Calculated properties

- Cl8 Cs1 Fe2 Zn1 (C2/m), iron-57 Mössbauer spectra: r2SCAN+rVV10 isomer shift against α-iron (Fe) 0.56 mm/s, quadrupole splitting (Fe) 1.53 mm/s, field gradient Vzz (Fe) 8.93 ×10²¹ V/m², field gradient's asymmetry (Fe) 0.41, spin moment in atomic sphere (Fe) 3.63 μB